{"formula": "AgTe3", "sg": "Im-3m", "xc": "r²SCAN+rVV10", "variation of reflectance R with polarisation at 633 nm [points]": 0, "average interband ε2 from 800 to 2500 nm": 36.4, "average C_abs/V of a small sphere in water (λ = 700–1350 nm) [μm² per μm³]": 1.3, "average C_abs/V of a small sphere in water (λ = 400–700 nm) [μm² per μm³]": 37.4}
{"formula": "Nb₂ON₂F", "sg": "Fmmm, No. 69", "xc": "r2SCAN meta-GGA", "variation of reflectance R with polarisation at 633 nm [points]": 8, "average interband ε2 from 800 to 2500 nm": 2.1, "average C_abs/V of a small sphere in water (λ = 700–1350 nm) [μm² per μm³]": 10.0, "average C_abs/V of a small sphere in water (λ = 400–700 nm) [μm² per μm³]": 5.9}
{"formula": "Zr3Al3C5", "sg": "P63/mmc", "xc": "r²SCAN+rVV10", "variation of reflectance R with polarisation at 633 nm [points]": 26}